DFT results

crystal, symmetry, system, functional, remark, result
"Nb2O5-La2O3-TiO2-SiO2 glass (19.7 mol% TiO2, 16.4 mol% SiO2 and 13.9 mol% La2O3, balance Nb2O5)", -, -, r²SCAN+rVV10, a learned potential made the glass, average La Born effective charge Z* 4.57 e; average Nb Born effective charge Z* 5.89 e; average O Born effective charge Z* -2.40 e; average Si Born effective charge Z* 3.95 e; average Ti Born effective charge Z* 4.93 e
Y3PO3, #12, -, r²SCAN + spin-orbit coupling, -, "electrical conductivity per relaxation time σ/τ of the undoped material in its most conductive direction at 900 K 0.0023 ×10¹⁸ per Ω m s; electrical conductivity divided by relaxation time (undoped, second-best conducting axis, 900 K) 0.00018 ×10¹⁸ per Ω m s; undoped σ/τ along the least conducting axis at 900 K 7.2e-05 ×10¹⁸ per Ω m s"
Pd2P2O7, #15, -, r²SCAN, -, rms vibrational amplitude of O in the a direction at 298 K 0.086 Å; √⟨u_b²⟩ of O at 298 K 0.109 Å; root-mean-square displacement of oxygen along the c axis at 298 K 0.101 Å
C20H20N4O18Tb2, #2, -, r²SCAN+rVV10, -, formation energy -0.92 eV atom⁻¹
Hg3CrO4S2, P21/c, -, r²SCAN, -, "calculated direct gap E_g,dir with spin-orbit coupling included 2.52 eV"
ScPd2Au2, #12, -, r²SCAN, -, D(E_F) with spin-orbit interaction 0.47 per eV per atom
alpha-quartz SiO2, #154, vanadium substituting for Si, "r²SCAN, against HSE06's band edges", -, "donor ionisation energy (E_C − E_D) 4.47 eV; acceptor energy level E_A measured from the top of the valence band 5.17 eV; ionization energy of the deepest defect level, measured from the nearer band edge 3.31 eV"
"ZnO-Al2O3-SnO2-In2O3 glass (29.3 mol% SnO2, 16.6 mol% Al2O3 and 10.8 mol% In2O3, balance ZnO)", -, -, r²SCAN with HSE06's shift, a learned potential made the glass, refractive index at a wavelength of 633 nm 1.951
Sc3MgHf2, P4/mmm, -, r²SCAN, -, maximum ρλ over the transport axes 46.5 ×10⁻¹⁶ Ω m²
Ta2W2Ru, #12, -, r²SCAN, -, formation energy -0.08 eV atom⁻¹
Mn6Ga5, #12, -, r²SCAN, -, Mn-3d N(E_F) per eV per Mn atom 0.67; Ga-4s N(E_F) per eV per Ga atom 0.040; Ga-4p N(E_F) per eV per Ga atom 0.25
Sc4GeSbTe2, P2/m, -, r²SCAN, -, number of 5p electrons per tellurium atom in filled states 4.7; occupied Te 5p band centre relative to E_F -4.00 eV